Calculations on K2(NO2)(NO3) (Cm) with r²SCAN+rVV10 yield a mean atomic volume of 15.3 Å³ per atom. With r2SCAN, we obtain for Ti4GaSn (P-6m2) ((11-20)-plane biaxial strain: -4.5%) a mean atomic volume of 16.1 Å³ per atom.